CoNi [P-6m2] was studied in r²SCAN+SOC, where its m_orb(Co) for M ∥ c equals 0.070 μ_B, its m_orb(Ni) for M ∥ c equals 0.045 μ_B, its μ_orb of Co (spins ∥ a) equals 0.068 μ_B and its μ_orb of Ni (spins ∥ a) equals 0.041 μ_B.
Sc2Sn2O5 [P21/c] was studied in r²SCAN+rVV10, where its E_form equals -2.8 eV per atom.
C10H16N10OS2 [P-1, triclinic] was studied in r²SCAN+rVV10, where its me* (12° from [100]) equals 4.1 m_e, its electron m* at 23° relative to [1−10] equals 7.6 m_e and its effective mass of electrons at an angle of 16° to the normal of the ab plane equals 18 m_e.
Pd5LaAs2 [Immm, orthorhombic] was studied in r2SCAN meta-GGA, where its width of the hyperbolic frequency range equals 0.00 eV and its average imaginary part of the interband relative permittivity (800–2500 nm) equals 31.
Conduction-band electrons in ordered Mg0.5Zn0.5Se [P-4m2, tetragonal] was studied in HSE06+SOC, where its thermopower at 600 K for a doping level of 1e+18 cm⁻³ equals -359 μV/K, its thermopower at 600 K for a doping level of 1e+19 cm⁻³ equals -174 μV/K and its thermopower at 600 K for a doping level of 1e+20 cm⁻³ equals -53 μV/K.
Experimentally, MgSe (rock salt, Fm-3m) has a density of 4.2 g/cm³. MgSe (magnesium selenide) [P42/mnm, tetragonal] was studied in r2SCAN meta-GGA, where its cell length a equals 7.165 Å, its c equals 4.270 Å, its theoretical density equals 3.129 g/cc, its nearest-neighbor distance averaged over all atoms equals 2.555 Å, its shortest Se nearest-neighbour distance equals 2.555 Å and its longest Se–X distance (X = first-shell neighbor) equals 2.593 Å.
Within r²SCAN+rVV10, Mo2WO7 [P4/mbm, tetragonal] is found to have a cell volume per atom of 12 A^3/atom.
Within r²SCAN+D3(BJ), NaAgBaSe2 [Cmme, orthorhombic] (constrained to the BaAgCuSe2 lattice) is found to have a calculated direct band gap of 1.608 eV.